Within r2SCAN+U shifted to the HSE06 gap, Fe2Ti3Sb(PO4)6 in P1, no. 1 is found to have a zero-frequency electronic refractive index of 1.86, an electronic contribution to the dielectric constant of 3.48, a refractive index at 589 nm of 1.95, a long-wavelength birefringence of 0.045, a refractive-index anisotropy at 589 nm of 0.255 and a direct absorption onset at α = 1 μm⁻¹ of 1.96 eV.
FeB2 in Pnma, no. 62 was studied in r2SCAN, where its net magnetic moment μ equals 0.00 μB per atom.